Simulation summary

Compound	Space group	Theory	Remark	Surface energy per unit area [J m-2]
rhombohedral Pb4Zr3TeO13 (0001)	R3m, no. 160	r2SCAN+rVV10	may be polar	1.1